DFT results

When Ba4Mg intermetallic (space group I4/mmm, #139) is calculated with DFT-r2SCAN, the unit cell volume (Z = 2) is 578.0 Å³ and the volume per atom is 57.80 Å³.
When Cs2Rb2BeAs2 (space group R-3m) is calculated with WC, the unit cell volume (hexagonal axes) is 832.7 Å³, the number of atoms in the cell is 21 and the volume per atom is 39.65 Å³.
When K2BaSnTe4 (space group I-42m) is calculated with r2SCAN+rVV10, the unit cell volume (Z = 2) is 588.6 Å³ and the volume per atom is 36.79 Å³.
When BaB6O4N4 (space group C2/c, #15) is calculated with DFT-HSE06, the unit cell volume is 712.8 Å³, the number of formula units Z is 4 and the volume per atom is 11.88 Å³.
When CoAs2 (space group Pbca) is calculated with DFT-r2SCAN, the unit cell volume is 365.5 Å³, the number of atoms in the cell is 24 and the volume per atom is 15.23 Å³.
We ran DFT-PBEsol on Cs3VO2S2 (space group Imm2) and found that its unit cell volume is 508.8 Å³ and its number of atoms in the cell is 16.
We ran DFT-r2SCAN on Hf3Zr3GaBi2 intermetallic (space group P-62m, #189) and found that its unit cell volume is 201.1 Å³ and its number of atoms in the cell is 9.
We ran r2SCAN+rVV10 on Ca4Bi2O9 (calcium bismuth oxide) (space group P-3c1, #165) and found that its unit cell volume (30 atoms) is 428.7 Å³.
When Sr4Ag2C6Se5 (space group P321) is calculated with DFT-r2SCAN, the unit cell volume (Z = 1) is 358.4 Å³.
We ran r2SCAN+rVV10 on CdInGaTe4 (cadmium indium gallium telluride) (space group I-4, #82) and found that its unit cell volume (Z = 2) is 466.9 Å³.
We ran DFT-PBE on YNi4Al8 intermetallic (space group I4/mmm, #139) and found that its unit cell volume is 377.3 Å³ and its number of atoms in the cell is 26.
When kotulskite (PdTe) (space group P63/mmc, #194) is calculated with DFT (LDA), the unit cell volume (4 atoms) is 81.68 Å³.
We ran DFT-r2SCAN on Mg3NiAlMo6N12 (space group P312, #149) and found that its unit cell volume is 224.5 Å³ and its number of atoms in the cell is 23.
We ran r2SCAN+rVV10 on CoPd3 intermetallic (space group Pm-3m, #221) and found that its unit cell volume (Z = 1) is 55.84 Å³.
When Pb2Bi2Te5 (lead bismuth telluride) (space group P-3m1, #164) is calculated with rev-vdW-DF2, the unit cell volume (Z = 2) is 616.4 Å³.
When MgYScHfO6 (space group R3, #146) is calculated with MACE-MPA-0+D3(BJ) (machine-learned potential), the unit cell volume (hexagonal axes) is 365.5 Å³ and the number of atoms in the cell is 30.
We ran EAM (force field) on fluorite-type Al2Cu (space group Fm-3m) and found that its unit cell volume (12 atoms) is 204.2 Å³.
When KLiPdBr4 (potassium lithium palladium bromide) (space group Pmmm, #47) is calculated with PET-MAD-S 1.6 (machine-learned potential), the unit cell volume is 207.7 Å³ and the number of formula units Z is 1.
We ran r2SCAN+rVV10 on In2AlAsSe3 (space group Cm) and found that its unit cell volume is 380.9 Å³ and its number of formula units Z is 2.
We ran DFT-PBEsol on Ag3Cu2NiSn2 (space group R3m) and found that its unit cell volume (hexagonal axes) is 380.5 Å³ and its number of formula units Z is 3.
When rock-salt YTe (space group Fm-3m, #225) is calculated with DFT-HSE06, the unit cell volume is 230.4 Å³ and the number of formula units Z is 4.
We ran DFT-r2SCAN on CsBiH (cesium bismuth hydride) (space group P-1, #2) and found that its unit cell volume is 224.0 Å³, its number of formula units Z is 2 and its volume per atom is 37.33 Å³.
We ran DFT-PBEsol on ZrAu2 (space group I4/mmm) and found that its unit cell volume (Z = 2) is 110.1 Å³.
We ran r2SCAN+rVV10 on Ti2MoS2Se4 (space group P3m1, #156) and found that its unit cell volume is 192.8 Å³ and its number of formula units Z is 1.
We ran r2SCAN+rVV10 on KBiGeS4 (space group P21/c, #14) and found that its unit cell volume (28 atoms) is 723.5 Å³.
We ran PET-OMAD-S (machine-learned potential) on VCoGe (space group Pnma) and found that its unit cell volume (Z = 4) is 149.1 Å³.
We ran rev-vdW-DF2 on TiBr2I2 (space group Cmmm) and found that its unit cell volume is 321.6 Å³, its number of formula units Z is 2 and its volume per atom is 32.16 Å³.
When Cd2YSnN (cadmium yttrium tin nitride) (space group P4/mmm, #123) is calculated with DFT-PBEsol, the unit cell volume (Z = 1) is 99.01 Å³.
We ran PET-OMat-S (machine-learned potential) on TiRh4Al5 intermetallic (space group P4/mmm, #123) and found that its unit cell volume is 141.1 Å³ and its number of formula units Z is 1.
When Sr2Zr2Se3Te3 (space group Amm2, #38) is calculated with rev-vdW-DF2, the unit cell volume is 609.9 Å³ and the number of atoms in the cell is 20.
We ran r2SCANh on Sr2NbO3N (space group I4mm, #107) and found that its unit cell volume is 206.5 Å³ and its number of formula units Z is 2.
When Heusler Co2MnSi is calculated with r2SCAN+D3, the unit cell volume is 171.8 Å³ and the number of formula units Z is 4.